DFT results

TiNi9Si2 (P4/mmm); r²SCAN; shear modulus 108 GPa; Young's modulus 280 GPa; Poisson ratio 0.30; density 8.16 g/cm³; hydrostatic bulk modulus 231 GPa; universal anisotropy index 0.74
NiLa₃ (Pnma); r²SCAN; percent change of axes for 1 percent of volume (a) 0.35; percent change of axes for 1 percent of volume (b) 0.52; percent change of axes for 1 percent of volume (c) 0.12
Ca3Ir2Ga3 (Pnma); r²SCAN; bulk modulus 74 GPa
ferroelectric colemanite (CaB₃O₄(OH)₃·H₂O); r²SCAN; gap slope with pressure 101 meV/GPa; calculated gap slope with log volume -7.07 eV; calculated least direct gap slope with log volume -7.00 eV; hydrostatic bulk modulus 70.4 GPa
Mn₃ScS₄ (R3̄m); r²SCAN; density of states within about 0.4 eV of the Fermi level 0.346 states/eV per atom; largest spin moment on one atom 4.177 μB
Ga3SiTe2 (R3m); r2SCAN+D4; bulk modulus 34 GPa
C₆H₅FN₂O (P2₁/c); r2SCAN+rVV10; hole mass (at 17° from [101]) 1.8 m_e; hole mass (at 24° from the normal to the bc plane) 5.2 m_e; hole mass (along b) 10 m_e
SnInCl₃ (R3c); r2SCAN+rVV10; electrons per atom (filled shells, Cl 3p) 5.4; band centre from the valence band top (filled shells, Cl 3p) -2.57 eV
V5Ru2Os (I4/mmm), (116) surface; r2SCAN+rVV10; surface energy 3.46 J/m²
dititanium nitride (Ti₂N) (P3̄m1); MS-B86bl; density of states within about 0.2 eV of the Fermi level 0.962 states/eV per atom; mean Fermi velocity 2.325 10⁵ m/s
ZnMg₂F₆ (P3̄m1); r²SCAN; isochoric specific heat at 298 K 0.810 J/(g K)
hexagonal Dy(101̄0)/orthorhombic GeAsSe(001) Schottky contact; r2SCAN+rVV10 with HSE06 band edges (remark: this method failed a lab check: a barrier's change between two metals on one substrate; 4f levels left out); electron barrier 1.25 eV; hole barrier 1.03 eV
kaolinite Al₂Si₂O₉H₄; r2SCAN+rVV10 shifted to the HSE06 gap; refractive index at 589 nm (at 28° from b) 1.54; refractive index at 589 nm (at 58° from a) 1.55; refractive index at 589 nm (nearly perpendicular to the ab plane) 1.58
Ni3PtSi4 (P21/m), (012) surface, no spin; r²SCAN; work function 4.85 eV
ScCuRbS₃ (Cmcm); r²SCAN; field gradient Vzz (Rb) 4.16 ×10²¹ V/m²; field gradient's asymmetry (Rb) 0.23; quadrupole coupling size (Rb) 13.4 MHz; highest NQR line (Rb) 6.78 MHz; field gradient Vzz (Cu) 4.11 ×10²¹ V/m²; field gradient's asymmetry (Cu) 0.12
Ga₂Pd₃Ca (P6/mmm); r²SCAN; bulk modulus 117 GPa